Simulation summary

- Sr2Mg(OH)6 (P21/c): r2SCAN hole mass (at 18° from the normal to the bc plane) 3.0 m_e, hole mass (along b) 5.2 m_e, hole mass (at 18° from c) 14 m_e
- orthorhombic Ag6Zn5Ga (Cmmm): r2SCAN width of hyperbolic range 0.00 eV, mean interband ε2 from 800 to 2500 nm 14
- WP2 (010)/MgCu2 (100): r2SCAN+rVV10 work of separation 2.32 J/m², shortest distance across 2.42 Å, contact potential 0.75 eV
- tetragonal SrTeO4 (I4_1/a): r2SCAN shifted to the HSE06 gap refractive index at long wavelengths 1.83, electronic permittivity 3.33, refractive index at 589 nm 1.86, birefringence at long wavelengths 0.024, birefringence at 589 nm 0.024, Abbe number 34
- trigonal SrZrTeO6 (P312): r2SCAN shifted to the HSE06 gap refractive index at 589 nm (across c) 1.89, refractive index at 589 nm (along c) 1.78
- monoclinic TiPd3In (C2/c): r2SCAN interband ε2 (3 eV) 21, interband ε2 (5 eV) 6.4
- rhombohedral Hg3Zn4Se7 (R3): PBEsol lowest optical phonon at the zone centre (negative if imaginary) 30.42 cm⁻¹
- BiScO3 (R3c): HSE06 calculated band gap 4.46 eV
- tetragonal CaVO2H (P4/mmm): PBEsol+DMFT largest lasting moment of a d shell in the paramagnet 1.725 μB, largest instantaneous moment of a d shell 2.169 μB, mass enhancement of the quasiparticles 5.052
- tetragonal TiMn12 (P-4m2): r2SCAN mean Bader charge (Ti) 1.20 e, mean Bader charge (Mn) -0.10 e
- monoclinic Gd3(BO3)2F3 (C2/c), temperature: 300 K: r2SCAN lattice thermal conductivity 1.9 W/(m K), isotopically pure lattice thermal conductivity 2.0 W/(m K), lattice thermal conductivity in 100 nm grains 1.6 W/(m K), lattice thermal diffusivity 0.76 mm²/s, isochoric heat capacity 2.57 MJ/(m³ K), heat capacity weighted anharmonic linewidth percent of frequency 3.4
- monoclinic In2Ga4Te3S3 (Cm), freestanding sheet, 1-layer slab: rVV10 cleavage energy 0.36 J/m²
- CaHfIr (P4/nmm): SOGGA11 volume 25.7 Å³ per atom
- Co2PtNi (P4/mmm), -0.8% biaxial strain in the (001) plane: PBEsol lattice constant a 3.550 Å, lattice constant c 3.683 Å, density 13.30 g/cm³, mean distance to the nearest neighbour 2.510 Å, shortest distance from Pt to its first shell of neighbours 2.510 Å, longest distance from Pt to its first shell of neighbours 2.558 Å
- tetragonal KNa2O(OH) (I4mm), Na antisite on the K site, at the chemical potential limit most favorable to the defect: r2SCAN with HSE06 band edges formation energy with Fermi level in mid gap 0.37 eV
- AgCuSbO4 (Imma): r2SCAN mean electron effective mass 0.30 electron masses
- tetragonal C4H12Cl2CoN20 (P4nc): r2SCAN+rVV10 nearest neighbours (N–H) 1.01 Å, nearest neighbours (N–N) 1.28 Å, nearest neighbours (C–N) 1.33 Å, nearest neighbours (Co–N) 1.93 Å, nearest neighbours (H–Cl) 2.16 Å, nearest neighbours (Co–Cl) 2.53 Å
- tetragonal CoPt6Ga (P4/mmm): r2SCAN nearest neighbours (Co–Pt) 2.74 Å, nearest neighbours (Pt–Pt) 2.74 Å, nearest neighbours (Pt–Ga) 2.75 Å
- tetragonal Ga2Te5 (I4/m), Pt-for-Te substitution (4-fold site), 1/20 substitution: HSE06 lattice constant a 8.043 Å, lattice constant c 6.921 Å, mean distance from the doped site to its 4 nearest neighbours 2.643 Å, change in volume per atom -1.951 %
- Y4As3Se (I4/mmm): r2SCAN field gradient Vzz (Se) 0.35 ×10²¹ V/m², field gradient's asymmetry (Se) 0.00
- WN2 (P-6m2), +1.2% biaxial strain in the (10-10) plane: r2SCAN lowest optical phonon at the zone centre (negative if imaginary) 545.3 cm⁻¹, mean electronic relative permittivity 13.53, long-wavelength refractive index (mean over directions) 3.679
- cubic CaNi3O4 (Pm-3n): PBEsol density of states within about 0.4 eV of the Fermi level 0.376 states/eV per atom
- cubic Al3Ge (Fm-3m): HSE06 formation energy 0.22 eV per atom
- CaYCu4Si4 (P4/mmm), (001) surface, ending in Ca over Si and, on the other side, ending in Si over 2 Cu, Si and Y: r2SCAN mean surface energy 1.61 J/m², mean tensile surface stress averaged over directions -0.1 N/m